Calculated properties

| crystal | space group | functional | remark | total magnetic moment [μB per formula unit] |
|---|---|---|---|---|
| NiPtCo | P6̄m2 | v2-sregTM | another spin order may be lower | 3.03 |
| Ir₆CrV | P4/mmm | GGA-PBEsol | another spin order may be lower | 1.34 |
| Al2CF2 | R3m | r2SCAN+D4 | - | 0.00 |
| CeAgZnAs2 | P3m1 | GGA-PBE | other calculations of this phase find no net moment | 1.00 |
| BiGa₂P | I4̄2d | r2SCAN+rVV10 | - | 0.00 |
| Hf16Ti6IrNbO48 | Cmmm | r2SCANh | - | 0.00 |
| Ba2AuBi | Fm-3m | r2SCAN+rVV10 | - | 0.00 |
| MnMgRbCsF₆ | Pmmm | r²SCAN | another spin order may be lower | 5.0 |
| Mg₂GeO₄ (magnesium orthogermanate) | Fd3̄m | r²SCAN | - | 0.00 |
| Hf₃NaTe₆ | P3̄m1 | optB86b-vdW | - | 0.00 |
| PtIr₂Rb₂Ge₃ | P4̄2m | r²SCAN | - | 0.00 |
| V₄Ca₃NaO₁₂ | R3̄ | PBE+U | another spin order may be lower | 3.0 |
| Sc3O5 | P1 | r²SCAN | the magnetic order is undecided | 0.20 |
| gamma-cobalt(II) orthosilicate | - | r2SCAN+U | - | 6.00 |
| SnUO | P4/nmm | r²SCAN | - | 2.75 |
| Co3Ni2Ga | C2/m | r²SCAN | - | 5.95 |
| NiSnO₃ (nickel stannate) | R3c | HSE | - | 0.00 |
| PbMnCl2I2 | P2/m | GGA-PBE | another spin order may be lower | 5.00 |
| α-Sr3(PO4)2 | R-3m | r²SCAN | - | 0.00 |
| Rb2RhCo2S4 | Fmmm | r2SCAN+rVV10 | - | 3.00 |
| V₂MgO₄ | I4₁/amd | vdW-DF-cx | - | 0.00 |
| Cu₃Sc₂Se₆O₁₈ | P2₁/c | r²SCAN | - | 0.00 |
| IrMgP | Pnma | r²SCAN | - | 0.00 |
| IrBiPb₂O₈ | Cmmm | r²SCAN | - | 0.00 |